formula; space group; method; result
titanium dioxide; R3m, no. 160; rev-vdW-DF2; "cell volume (hexagonal axes) 103.4 Å³; number of formula units Z 3"
Cr2MoCu12; I4/m, no. 87; PBEsol; unit cell volume (Z = 2) 359.8 Å³
AgZn3; P-6m2, no. 187; PBE+D4; unit cell volume (Z = 1) 60.08 Å³
antifluorite potassium oxide; Fm-3m, no. 225; LDA; unit cell volume (12 atoms) 236.3 Å³
Lu2Sc2O4(OH)2Se; R-3m; vdW-DF-cx; "unit cell volume (hexagonal axes, 39 atoms) 474.6 Å³; volume per atom 12.17 Å³"
CsCuTe; Pmma, no. 51; HSEsol; unit cell volume (Z = 2) 222.9 Å³
ThTaO3(BO3); Cmcm, no. 63; r2SCAN; "unit-cell volume 476.6 Å³; number of formula units Z 4"
Pd3NiGe4; Pm, no. 6; r2SCAN; "conventional cell volume (8 atoms) 123.7 Å³; volume per atom 15.47 Å³"